DFT results

Within r²SCAN shifted to the HSE06 gap, CuCrZrS4 in P2 is found to have a computed absorption threshold measured from the band-gap energy of 0.21 eV, a direct optical absorption onset E_onset at 10 μm⁻¹ of 1.95 eV, a direct contribution to the absorption coefficient at 589 nm of 22 per μm and a photovoltaic efficiency limit of a 0.5 μm film from direct optical transitions of 24.7 %.
Within r²SCAN shifted to the HSE06 gap+SOC, W2MoTe4Se2 in P3m1 is found to have a computed absorption threshold measured from the band-gap energy of 0.71 eV, a direct optical absorption onset E_onset at 10 μm⁻¹ of 1.69 eV, a direct contribution to the absorption coefficient at 589 nm of 28 per μm and a photovoltaic efficiency limit of a 0.5 μm film from direct optical transitions of 8.5 %.
Cs2CeSe2Cl2 in I4/mmm was studied in r²SCAN+rVV10 shifted to the HSE06 gap, where its computed absorption threshold measured from the band-gap energy equals 0.13 eV, its direct optical absorption onset E_onset at 10 μm⁻¹ equals 2.35 eV, its direct contribution to the absorption coefficient at 589 nm equals 3.9 per μm and its photovoltaic efficiency limit of a 0.5 μm film from direct optical transitions equals 28.6 %.
SrLa2TiN4 in Cmcm was studied in r²SCAN shifted to the HSE06 gap, where its computed absorption threshold measured from the band-gap energy equals 0.28 eV, its direct optical absorption onset E_onset at 10 μm⁻¹ equals 3.07 eV, its direct contribution to the absorption coefficient at 589 nm equals 0.00 per μm and its photovoltaic efficiency limit of a 0.5 μm film from direct optical transitions equals 14.6 %.
CsTlWCl6 in P312 was studied in r²SCAN+U+rVV10 shifted to the HSE06 gap, where its computed absorption threshold measured from the band-gap energy equals 0.00 eV, its direct optical absorption onset E_onset at 10 μm⁻¹ equals 2.65 eV, its direct contribution to the absorption coefficient at 589 nm equals 0.00 per μm and its photovoltaic efficiency limit of a 0.5 μm film from direct optical transitions equals 14.1 %.
Within r²SCAN+U+rVV10 shifted to the HSE06 gap, Fe2SnBr8 in C2/m is found to have a computed absorption threshold measured from the band-gap energy of 0.00 eV, a direct optical absorption onset E_onset at 10 μm⁻¹ of 2.06 eV and a photovoltaic efficiency limit of a 0.5 μm film from direct optical transitions of 23.5 %.
Li2BiPuS4 in P2/m was studied in r²SCAN shifted to the HSE06 gap, where its computed absorption threshold measured from the band-gap energy equals 0.38 eV, its direct optical absorption onset E_onset at 10 μm⁻¹ equals 3.71 eV, its direct contribution to the absorption coefficient at 589 nm equals 0.00 per μm and its photovoltaic efficiency limit of a 0.5 μm film from direct optical transitions equals 9.2 %.
Within r²SCAN shifted to the HSE06 gap, NaBaNiH3 in P63/mmc is found to have a computed absorption threshold measured from the band-gap energy of 0.45 eV, a direct optical absorption onset E_onset at 10 μm⁻¹ of 2.65 eV, a direct contribution to the absorption coefficient at 589 nm of 0.00 per μm and a photovoltaic efficiency limit of a 0.5 μm film from direct optical transitions of 10.1 %.